DFT results

r2SCAN+rVV10 predicts that amorphous SiCN:H (47 at.% Si, 6 at.% C, 18 at.% N and 29 at.% H, 2.487 g/cc) (remark: a learned potential made the glass) has a Cahill-Pohl minimum thermal conductivity at 300 K of 1.4 W/(m K), a Cahill-Pohl minimum thermal conductivity at high temperature of 2.0 W/(m K), a longitudinal speed of sound of 8.35 km/s and a transverse speed of sound of 4.63 km/s.
r2SCAN+rVV10 gives amorphous SiB1.406N0.719 (2.459 g/cc) (remark: a learned potential made the glass; the alloy has partly unmixed) a Cahill-Pohl minimum thermal conductivity at 300 K of 1.5 W/(m K), a Cahill-Pohl minimum thermal conductivity at high temperature of 2.3 W/(m K), a longitudinal speed of sound of 9.53 km/s and a transverse speed of sound of 5.56 km/s.
r2SCAN+rVV10 gives amorphous Hf52Nb23Al14La11 oxide (remark: a learned potential made the glass) a Cahill-Pohl minimum thermal conductivity at 300 K of 0.92 W/(m K), a Cahill-Pohl minimum thermal conductivity at high temperature of 1.0 W/(m K), a longitudinal speed of sound of 4.97 km/s and a transverse speed of sound of 2.54 km/s.
r2SCAN+rVV10 gives amorphous Zr–La–Al–Hf–O (15.8 at.% Zr, 7.9 at.% La, 7.2 at.% Al, 5 at.% Hf and 64.2 at.% O) (remark: a learned potential made the glass) a Cahill-Pohl minimum thermal conductivity at 300 K of 0.97 W/(m K), a Cahill-Pohl minimum thermal conductivity at high temperature of 1.1 W/(m K), a longitudinal speed of sound of 5.38 km/s and a transverse speed of sound of 2.83 km/s.
r2SCAN+rVV10 gives amorphous Al–O–N (44.3 at.% Al, 34 at.% O and 21.7 at.% N) (remark: a learned potential made the glass) a Cahill-Pohl minimum thermal conductivity at 300 K of 1.5 W/(m K), a Cahill-Pohl minimum thermal conductivity at high temperature of 2.1 W/(m K), a longitudinal speed of sound of 8.78 km/s and a transverse speed of sound of 4.88 km/s.
r2SCAN+rVV10 gives amorphous Mg–Hf–Zr–O (17.6 at.% Mg, 12.2 at.% Hf, 9.4 at.% Zr and 60.8 at.% O) (remark: a learned potential made the glass) a Cahill-Pohl minimum thermal conductivity at 300 K of 1.1 W/(m K), a Cahill-Pohl minimum thermal conductivity at high temperature of 1.2 W/(m K), a longitudinal speed of sound of 5.64 km/s and a transverse speed of sound of 2.95 km/s.
r2SCAN+rVV10 predicts that amorphous Al–Nb–O (21.1 at.% Al, 13.5 at.% Nb and 65.4 at.% O) (remark: a learned potential made the glass) has a Cahill-Pohl minimum thermal conductivity at 300 K of 1.2 W/(m K), a Cahill-Pohl minimum thermal conductivity at high temperature of 1.4 W/(m K), a longitudinal speed of sound of 6.46 km/s and a transverse speed of sound of 3.51 km/s.
r2SCAN+rVV10 predicts that amorphous SiN:H (34 at.% Si, 28 at.% N and 38 at.% H, 1.779 g/cc) (remark: a learned potential made the glass) has a Cahill-Pohl minimum thermal conductivity at 300 K of 1.1 W/(m K), a Cahill-Pohl minimum thermal conductivity at high temperature of 1.2 W/(m K), a longitudinal speed of sound of 5.68 km/s and a transverse speed of sound of 3.31 km/s.
r2SCAN+rVV10 predicts that amorphous Hf60Sr35Sc5 oxide (remark: a learned potential made the glass) has a Cahill-Pohl minimum thermal conductivity at 300 K of 0.79 W/(m K), a Cahill-Pohl minimum thermal conductivity at high temperature of 0.86 W/(m K), a longitudinal speed of sound of 4.49 km/s and a transverse speed of sound of 2.34 km/s.
r2SCAN+rVV10 gives amorphous C:H (91 at.% C and 9 at.% H, 3.464 g/cc) (remark: a learned potential made the glass; the glass is under strong stress) a Cahill-Pohl minimum thermal conductivity at 300 K of 1.8 W/(m K), a Cahill-Pohl minimum thermal conductivity at high temperature of 7.2 W/(m K), a longitudinal speed of sound of 17.4 km/s and a transverse speed of sound of 11.0 km/s.
r2SCAN+rVV10 gives amorphous Hf–Si–O–N (26.8 at.% Hf, 11 at.% Si, 35.5 at.% O and 26.7 at.% N) (remark: a learned potential made the glass) a Cahill-Pohl minimum thermal conductivity at 300 K of 0.98 W/(m K), a Cahill-Pohl minimum thermal conductivity at high temperature of 1.1 W/(m K), a longitudinal speed of sound of 5.21 km/s and a transverse speed of sound of 2.75 km/s.
r2SCAN+rVV10 predicts that amorphous Zn29Sn28Zr22Al21 oxide (remark: a learned potential made the glass) has a Cahill-Pohl minimum thermal conductivity at 300 K of 1.0 W/(m K), a Cahill-Pohl minimum thermal conductivity at high temperature of 1.2 W/(m K), a longitudinal speed of sound of 5.69 km/s and a transverse speed of sound of 2.93 km/s.